titanium molybdenum tantalum sulfide TiMo2TaS8 (P-6m2) by rVV10 => bulk modulus 55 GPa
MgSn(PO4)2 (C2/m) by DFT-r2SCAN => bulk modulus 89 GPa
nickel palladium tantalum telluride NiPdTaTe3 (P2_1/m) by r2SCAN+rVV10 => bulk modulus 36 GPa
Er2ZnS2O14Te2 (P-1) by DFT-r2SCAN => bulk modulus 54 GPa
MnCo2In8 (Cmmm) by DFT-r2SCAN => bulk modulus 64 GPa
cesium copper vanadium sulfide Cs2CuVS4 (Fddd) by r2SCAN+rVV10 => bulk modulus 23 GPa
silver bismuth oxide Ag3BiO3 (I4_1) by DFT-r2SCAN => bulk modulus 63 GPa
niobium cobalt arsenide NbCoAs (Pnma) by DFT-r2SCAN => bulk modulus 213 GPa
purple plague (Al2Au) (Fm-3m) by WC => bulk modulus 108 GPa
intermetallic LaZrIn6 (P4/mmm) by DFT-r2SCAN => bulk modulus 66 GPa
calcium gallium aluminum sulfide CaGaAlS4 (P4/nbm) by DFT-PBEsol => bulk modulus 43 GPa
titanium iron arsenide Ti2Fe3As2 (R3m) by DFT-r2SCAN => bulk modulus 206 GPa